Calculations on ZnPd₆V (No. 123) with r2SCAN yield an energy above hull of 0.0 meV/atom, a cohesive energy of 4.18 eV/atom, a states at Fermi level of 0.59 per eV per atom, an unenhanced Sommerfeld coefficient of 11.20 mJ/(mol K²) and a density of 10.83 g/cm³. Calculations on Zn₂CoLa (No. 160) with r2SCAN yield an energy above hull of 159 meV/atom, a cohesive energy of 3.04 eV/atom, a states at Fermi level of 0.62 per eV per atom, an unenhanced Sommerfeld coefficient of 5.84 mJ/(mol K²) and a density of 6.87 g/cm³. Calculations on Tb2FeGa6 (Fm-3m) with r2SCAN, harmonic yield a ratio of the lowest phonon gap's upper edge to its lower (1 if there is no gap) by r2SCAN of 1.08, a zero-point energy by r2SCAN of 27.4 meV per atom and a vibrational entropy at 298 K by r2SCAN of 324.0 J/(mol K). Calculations on CsH₃P₂O₆ (No. 2) with r2SCAN yield an isochoric heat capacity (50 K) of 52 J/(mol K), an isochoric heat capacity (100 K) of 86 J/(mol K), an isochoric heat capacity (200 K) of 132 J/(mol K), an isochoric heat capacity (298 K) of 164 J/(mol K), an isochoric heat capacity (600 K) of 228 J/(mol K) and an isochoric heat capacity (1000 K) of 264 J/(mol K).